First-principles data

According to HSE06 with spin-orbit coupling, CaAgBi (P63mc) has a bandgap calculated using HSE06 with SOC of 0.00 eV and an E_inv (HSE06, negative for inverted bands) of -0.09 eV.

At the HSE06 with spin-orbit coupling level, SrLaI4 (C2/c) shows a bandgap calculated using HSE06 with SOC of 0.00 eV and a topological gap (HSE06) of 0.00 eV.

According to HSE06 with spin-orbit coupling, Y3InC (Pm-3m) has a bandgap calculated using HSE06 with SOC of 0.00 eV and a topological gap (HSE06) of 0.00 eV.